Simulation summary

orthorhombic FeSi2 (Cmce, no. 64), P dopant on a Si site, 16g site at (0.13, 0.23, 0.45), under growth conditions most favorable to the defect by r2SCAN with HSE06 band edges (remark: further charges may be stable) => formation energy at the VBM for charge state +1 -0.20 eV, formation energy at the VBM for charge state 0 1.26 eV
CuAu-I-type GaSb0.5As0.5, interstitial Sb, at the chemical potential limit most favorable to the defect by r2SCAN+rVV10 with HSE06 band edges => formation energy at the VBM for charge state +1 3.04 eV
Zn2WO4 (C2/c), Dy on Zn's site, in the growth that favours it most by r2SCAN with HSE06 band edges (remark: further charges may be stable) => formation energy at the VBM for charge state +1 2.02 eV, formation energy at the VBM for charge state -1 4.41 eV, formation energy at the VBM for charge state -2 5.82 eV, formation energy at the VBM for charge state -3 7.06 eV
sinnerite (Cu6As4S9), antisite As on the S sublattice, under growth conditions most conducive to the defect, on the 1a site at (0.25, 0.49, 1.01) by r2SCAN with HSE06 band edges => formation energy at the VBM for charge state 0 0.66 eV, formation energy at the VBM for charge state -1 0.70 eV
cubic TaBaF7 (Pa-3, no. 205), O dopant on a F site, Wyckoff 24d, x = 0.1, y = 0.13, z = 0.77, optimal growth conditions for forming this defect by r2SCAN with HSE06 band edges => formation energy at the VBM for charge state +2 -0.97 eV, formation energy at the VBM for charge state +1 -0.21 eV, formation energy at the VBM for charge state 0 1.76 eV, formation energy at the VBM for charge state -1 5.63 eV
Ca4Bi2O (I4/mmm), Tm on Ca's site, site 4c at 0 0.5 0, in the growth that favours it most by r2SCAN+rVV10 with HSE06 band edges (remark: further charges may be stable) => formation energy at the VBM for charge state +1 -0.65 eV, formation energy at the VBM for charge state 0 0.77 eV
monoclinic Y4C7 (P2_1/c, no. 14), Al dopant on a C site, under growth conditions most conducive to the defect, on the 2a site at (0, 0, 0) by r2SCAN with HSE06 band edges (remark: further charges may be stable) => formation energy at the VBM for charge state +3 2.02 eV, formation energy at the VBM for charge state +2 2.27 eV, formation energy at the VBM for charge state +1 2.55 eV
monoclinic Tb3ONSe2 (C2/m, no. 12), C dopant on a N site, at the chemical potential limit most favorable to the defect by r2SCAN with HSE06 band edges => formation energy at the VBM for charge state 0 1.91 eV, formation energy at the VBM for charge state -1 3.47 eV
Ag3P11 (Cm), As on P's site, site 2a at 0.81 0 0.04, in the growth that favours it most by r2SCAN with HSE06 band edges => formation energy at the VBM for charge state 0 0.03 eV, formation energy at the VBM for charge state -1 1.87 eV, formation energy at the VBM for charge state -2 3.22 eV
rhombohedral Bi2TeS2 (R3m, no. 160), interstitial S, at the chemical potential limit most favorable to the defect by r2SCAN+rVV10 with HSE06 band edges (remark: further charges may be stable) => formation energy at the VBM for charge state +2 0.62 eV, formation energy at the VBM for charge state +1 1.16 eV, formation energy at the VBM for charge state 0 1.33 eV, formation energy at the VBM for charge state -2 4.49 eV
orthorhombic ordered Ba0.25Sr0.75O (Cmmm, no. 65), interstitial Sr, at the chemical potential limit most favorable to the defect by r2SCAN with HSE06 band edges (remark: further charges may be stable) => formation energy at the VBM for charge state +2 -1.82 eV, formation energy at the VBM for charge state +1 1.87 eV
In3PO4 (P63), C on O's site, site 2b at 1/3 2/3 0.19, in the growth that favours it most by r2SCAN with HSE06 band edges (remark: further charges may be stable) => formation energy at the VBM for charge state +2 3.67 eV, formation energy at the VBM for charge state +1 3.15 eV, formation energy at the VBM for charge state 0 2.85 eV, formation energy at the VBM for charge state -1 3.00 eV, formation energy at the VBM for charge state -2 3.81 eV
hexagonal AlScCO (P6_3mc, no. 186), vacant Al site, at the chemical potential limit most favorable to the defect by r2SCAN with HSE06 band edges (remark: further charges may be stable) => formation energy at the VBM for charge state +3 2.45 eV, formation energy at the VBM for charge state +2 3.56 eV, formation energy at the VBM for charge state +1 4.43 eV, formation energy at the VBM for charge state 0 5.88 eV, formation energy at the VBM for charge state -1 6.34 eV, formation energy at the VBM for charge state -2 7.32 eV
monoclinic Se2S (C2, no. 5), vacant S site, at the chemical potential limit most favorable to the defect by r2SCAN+rVV10 with HSE06 band edges (remark: From another starting structure this defect rearranged the whole cell, so a lower form exists, its energies are upper limits, and its levels may be wrong) => formation energy at the VBM for charge state +2 1.17 eV, formation energy at the VBM for charge state +1 0.96 eV, formation energy at the VBM for charge state 0 1.15 eV, formation energy at the VBM for charge state -1 2.03 eV, formation energy at the VBM for charge state -2 3.46 eV
Be2SnSiAs4 (I-4), interstitial H, in the growth that favours it most by r2SCAN with HSE06 band edges => formation energy at the VBM for charge state +1 1.29 eV, formation energy at the VBM for charge state -1 2.76 eV
CuIn2PS2 (I-4m2), Ho on In's site, in the growth that favours it most by r2SCAN with HSE06 band edges => formation energy at the VBM for charge state 0 1.44 eV